Computed values

1. cubic Ga32As7P24Cl in P-43m: r²SCAN density 4.39 g/cm³, energy above competing phases 55 meV/atom, cohesive energy 3.49 eV/atom, states at Fermi level 0.09 per eV per atom
2. rhombohedral Sc2CO in R-3m: r²SCAN density 4.09 g/cm³, cohesive energy 6.75 eV/atom, states at Fermi level 0.022 per eV per atom